Simulation summary

r2SCAN predicts that Ca2Au9Zn2Sn (C222) has a closest Au–Zn contact distance of 2.69 angstrom, a closest Zn–Sn contact distance of 2.69 angstrom, a nearest-neighbour spacing d(Au–Au) of 2.78 angstrom and a closest Ca–Au contact distance of 2.99 angstrom.
r2SCAN gives RuNbTa (No. 156) a closest Ta–Ru contact distance of 2.72 angstrom, a closest Nb–Ru contact distance of 2.75 angstrom and a nearest-neighbour spacing d(Nb–Nb) of 2.76 angstrom.
r2SCAN gives Li4Ba3Si2N6 (C2/m) a closest Si–N contact distance of 1.74 angstrom, a closest Li–N contact distance of 2.05 angstrom and a closest Ba–N contact distance of 2.72 angstrom.
r2SCAN predicts that Mn3TlSe5 (No. 12) has a closest Mn–Se contact distance of 2.50 angstrom and a closest Tl–Se contact distance of 3.33 angstrom.
r2SCAN gives GaRuY2 (No. 123) a closest Y–Ru contact distance of 2.96 angstrom and a closest Y–Ga contact distance of 3.09 angstrom.
r2SCAN+rVV10 predicts that LiAg5Br2Cl4 (Amm2) has a closest Li–Cl contact distance of 2.34 angstrom, a closest Ag–Cl contact distance of 2.53 angstrom and a closest Ag–Br contact distance of 2.72 angstrom.
r2SCAN predicts that GaZn3Cu (No. 63) has a closest Cu–Ga contact distance of 2.48 angstrom and a closest Cu–Zn contact distance of 2.52 angstrom.
r2SCAN+rVV10 predicts that ScSrSb (No. 139) has a closest Sc–Sb contact distance of 3.09 angstrom and a closest Sr–Sb contact distance of 3.38 angstrom.
r2SCAN gives IrCa3O6 (No. 14) a closest Ir–O contact distance of 1.92 angstrom and a closest Ca–O contact distance of 2.26 angstrom.
r2SCAN+rVV10 gives Ba4Sb2N (I4/mmm) a closest Ba–N contact distance of 2.63 angstrom and a closest Ba–Sb contact distance of 3.53 angstrom.
r2SCAN+rVV10 predicts that Hg3MnTe4 (P-43m) has a closest Mn–Te contact distance of 2.72 angstrom and a closest Hg–Te contact distance of 2.83 angstrom.
r2SCAN predicts that Co10WB3 (No. 225) has a closest Co–B contact distance of 2.06 angstrom and a closest W–Co contact distance of 2.37 angstrom.
r2SCAN predicts that eta-carbide Ni6W6C has a closest W–C contact distance of 2.17 angstrom and a nearest-neighbour spacing d(Ni–Ni) of 2.35 angstrom.
r2SCAN+rVV10 gives C29H35NO6 (No. 1) a closest C–H contact distance of 1.08 angstrom, a closest C–O contact distance of 1.21 angstrom, a nearest-neighbour spacing d(C–C) of 1.35 angstrom and a closest C–N contact distance of 1.41 angstrom.
r2SCAN gives double perovskite EuBa2SbO6 a closest Sb–O contact distance of 1.99 angstrom, a closest Eu–O contact distance of 2.27 angstrom and a closest Ba–O contact distance of 3.01 angstrom.
r2SCAN predicts that Y2CO (C2/c) has a closest Y–C contact distance of 2.45 angstrom and a closest Y–O contact distance of 2.48 angstrom.
r2SCAN gives ZnP4 (No. 92) a nearest-neighbour spacing d(P–P) of 2.18 angstrom and a closest Zn–P contact distance of 2.53 angstrom.
r2SCAN predicts that Hf2Fe5GaB2 (Pbam) has a closest Fe–B contact distance of 2.15 angstrom, a closest Fe–Ga contact distance of 2.52 angstrom and a closest Hf–B contact distance of 2.53 angstrom.
r2SCAN predicts that Al3Ca2 (No. 43) has a nearest-neighbour spacing d(Al–Al) of 2.66 angstrom and a closest Ca–Al contact distance of 3.13 angstrom.
r2SCAN predicts that BiGaPt2Zr2 (No. 122) has a closest Zr–Pt contact distance of 2.65 angstrom, a closest Pt–Ga contact distance of 2.69 angstrom and a closest Pt–Bi contact distance of 2.81 angstrom.
r2SCAN+rVV10 predicts that Ga2GeTe (No. 122) has a closest Ga–Ge contact distance of 2.43 angstrom and a closest Ga–Te contact distance of 2.73 angstrom.
r2SCAN+rVV10 predicts that LaUO2I2 (P4mm) has a closest U–O contact distance of 2.37 angstrom, a closest La–O contact distance of 2.38 angstrom, a closest U–I contact distance of 3.41 angstrom and a closest La–I contact distance of 3.45 angstrom.
r2SCAN gives AlAg5Mg4 (No. 123) a closest Ag–Al contact distance of 2.75 angstrom and a closest Mg–Ag contact distance of 2.84 angstrom.
r2SCAN+U gives Ti2O3F (No. 31) a closest Ti–O contact distance of 1.86 angstrom and a closest Ti–F contact distance of 2.11 angstrom.
r2SCAN predicts that TiNbMo6 (Amm2) has a nearest-neighbour spacing d(Mo–Mo) of 2.73 angstrom, a closest Nb–Mo contact distance of 2.73 angstrom and a closest Ti–Mo contact distance of 2.73 angstrom.
r2SCAN gives SnZn2Ir4Mg (No. 123) a closest Ir–Zn contact distance of 2.66 angstrom, a closest Mg–Ir contact distance of 2.66 angstrom and a closest Ir–Sn contact distance of 2.67 angstrom.
r2SCAN+rVV10 predicts that Ba4GaI2Br (P2/m) has a closest Ba–Ga contact distance of 3.26 angstrom, a closest Ba–Br contact distance of 3.37 angstrom and a closest Ba–I contact distance of 3.55 angstrom.
r2SCAN gives Al6GaZn8 (No. 147) a closest Zn–Al contact distance of 2.56 angstrom, a nearest-neighbour spacing d(Zn–Zn) of 2.56 angstrom and a closest Ga–Al contact distance of 2.94 angstrom.
r2SCAN predicts that Pd3BiSb2 (Cmcm) has a closest Pd–Sb contact distance of 2.73 angstrom and a closest Pd–Bi contact distance of 2.84 angstrom.
r2SCAN+U predicts that NpCa2Na2O6 (No. 12) has a closest Np–O contact distance of 2.04 angstrom, a closest Ca–O contact distance of 2.30 angstrom and a closest Na–O contact distance of 2.46 angstrom.
r2SCAN predicts that SnPt5 (No. 155) has a nearest-neighbour spacing d(Pt–Pt) of 2.77 angstrom and a closest Pt–Sn contact distance of 2.79 angstrom.
r2SCAN gives AgIr2Mg3 (No. 123) a closest Mg–Ir contact distance of 2.65 angstrom and a closest Mg–Ag contact distance of 2.85 angstrom.